First-principles data

Crystal; Space group; Theory; Remark; r33^ion [pm/V]; r23^ion [pm/V]; r42^ion [pm/V]; r13^ion [pm/V]; r51^ion [pm/V]
ordered Mg₀.₅Zn₀.₅Te; Pmc2₁, no. 26; r2SCAN and r2SCAN+rVV10; signs depend on the cell's orientation; 0.06; 0.07; 0.05; 0.13; -0.02